Crystal  Space group  Theory  Result
tetragonal CsO2  I4/mmm  MS-PBEl  cell volume (Z = 2) 154.2 Å³
trigonal ZrV<sub>2</sub>N<sub>3</sub>  P-3m1, no. 164  PET-OMAD-S (machine-learned potential)  conventional cell volume (Z = 1) 57.22 Å³